Calculated properties

When Y8Se3S4 (C2/m) is calculated with HSE06, the calculated band gap is 0.00 eV.

When chalcopyrite As2MgSn is calculated with HSE06, the calculated band gap is 1.29 eV.

When Cl6Cs2GeHg (Fm-3m) is calculated with HSE06, the calculated band gap is 1.26 eV.

We ran HSE06 on glaserite K1.5Na0.5SO4 and found that its calculated band gap is 7.46 eV.